First-principles data

* monoclinic Pd4Sn3Y in Pm: r2SCAN volume-specific absorption cross-section σ_abs/V of a small sphere in H₂O (400–700 nm) 21 μm²/μm³, volume-specific absorption cross-section σ_abs/V of a small sphere in H₂O (700–1350 nm) 4.5 μm²/μm³
* PtRh2Te2 in Ibam: r2SCAN volume-specific absorption cross-section σ_abs/V of a small sphere in H₂O (400–700 nm) 15 μm²/μm³, volume-specific absorption cross-section σ_abs/V of a small sphere in H₂O (700–1350 nm) 4.4 μm²/μm³